First-principles data

## NbOCl3 (P-421m), electrons
r2SCAN+SOC results
remark: The electrons are so heavy that they may hop rather than move in bands, which the calculation assumes
S (900 K, doping 1e+18 cm⁻³): -902 uV/K
S (900 K, doping 1e+19 cm⁻³): -705 uV/K
S (900 K, doping 1e+20 cm⁻³): -507 uV/K
S (900 K, doping 1e+21 cm⁻³): -310 uV/K

## B1 NdSb, holes
HSE results
S (900 K, doping 1e+18 cm⁻³): -9 uV/K
S (900 K, doping 1e+19 cm⁻³): -9 uV/K
S (900 K, doping 1e+20 cm⁻³): -7 uV/K
S (900 K, doping 1e+21 cm⁻³): 22 uV/K

## orthorhombic Ge2Ta2O7 (#36), holes
r2SCAN+SOC results
S (900 K, doping 1e+18 cm⁻³): 749 uV/K
S (900 K, doping 1e+19 cm⁻³): 551 uV/K
S (900 K, doping 1e+20 cm⁻³): 355 uV/K
S (900 K, doping 1e+21 cm⁻³): 177 uV/K

## wurtzite BP, holes
r2SCAN+SOC results
S (900 K, doping 1e+18 cm⁻³): 585 uV/K
S (900 K, doping 1e+19 cm⁻³): 391 uV/K
S (900 K, doping 1e+20 cm⁻³): 202 uV/K
S (900 K, doping 1e+21 cm⁻³): 71 uV/K

## NaGaCr2O8 (C2/m), electrons
r2SCAN+SOC results
S (900 K, doping 1e+18 cm⁻³): -800 uV/K
S (900 K, doping 1e+19 cm⁻³): -602 uV/K
S (900 K, doping 1e+20 cm⁻³): -404 uV/K
S (900 K, doping 1e+21 cm⁻³): -207 uV/K

## tetragonal BiGa2S4 (#126), holes
r2SCAN+SOC results
S (900 K, doping 1e+18 cm⁻³): 785 uV/K
S (900 K, doping 1e+19 cm⁻³): 587 uV/K
S (900 K, doping 1e+20 cm⁻³): 389 uV/K
S (900 K, doping 1e+21 cm⁻³): 191 uV/K

## hexagonal Pm2O3, mobile electrons
r2SCAN+SOC results
S (900 K, doping 1e+18 cm⁻³): -685 uV/K
S (900 K, doping 1e+19 cm⁻³): -488 uV/K
S (900 K, doping 1e+20 cm⁻³): -295 uV/K
S (900 K, doping 1e+21 cm⁻³): -142 uV/K

## rhombohedral Bi (#166), holes
r2SCAN+SOC results
remark: The undoped crystal's own electrons and holes change the coefficient by 10 μV/K or more up to 10¹⁹ per cm³ at 300 K, up to 10²⁰ at 600 K and up to 10²⁰ at 900 K, and the second set's often at heavier doping and lower temperature too. Those values, of which some even have their sign reversed, hang on the overlap, and on giving electrons and holes the same relaxation time. r2SCAN can close a real gap. HSE06 gives these bands no gap
S (900 K, doping 1e+18 cm⁻³): -10 uV/K
S (900 K, doping 1e+19 cm⁻³): 1 uV/K
S (900 K, doping 1e+20 cm⁻³): 109 uV/K
S (900 K, doping 1e+21 cm⁻³): 148 uV/K

## triclinic KYHP3O10 (#2), mobile electrons
r2SCAN+SOC results
S (900 K, doping 1e+18 cm⁻³): -556 uV/K
S (900 K, doping 1e+19 cm⁻³): -359 uV/K
S (900 K, doping 1e+20 cm⁻³): -172 uV/K
S (900 K, doping 1e+21 cm⁻³): -27 uV/K

## hexagonal Rb3Bi (#194), mobile electrons
r2SCAN+SOC results
remark: The undoped crystal's own electrons and holes change the coefficient by 10 μV/K or more up to 10¹⁸ per cm³ at 300 K, up to 10¹⁹ at 600 K and up to 10¹⁹ at 900 K, and the second set's often at heavier doping and lower temperature too. Those values hang on the overlap, and on giving electrons and holes the same relaxation time. r2SCAN can close a real gap. HSE06 gives these bands no gap
S (900 K, doping 1e+18 cm⁻³): -80 uV/K
S (900 K, doping 1e+19 cm⁻³): -81 uV/K
S (900 K, doping 1e+20 cm⁻³): -73 uV/K

## orthorhombic NH4CsF2 (#62), mobile electrons
r2SCAN+SOC results
S (900 K, doping 1e+18 cm⁻³): -553 uV/K
S (900 K, doping 1e+19 cm⁻³): -356 uV/K
S (900 K, doping 1e+20 cm⁻³): -171 uV/K

## orthorhombic MgHgTe2 (#31), holes
HSE06+SOC results
S (900 K, doping 1e+18 cm⁻³): 623 uV/K
S (900 K, doping 1e+19 cm⁻³): 427 uV/K
S (900 K, doping 1e+20 cm⁻³): 236 uV/K
S (900 K, doping 1e+21 cm⁻³): 78 uV/K